First-principles data

monoclinic Na2Hf3ZrN6 (Cm) / SOGGA (remark: doubtful: it includes the strain energy of another functional's geometry) / mixing energy relative to NaHf2N3 and NaZr2N3 in the P-3m1 structure 0.983 meV/atom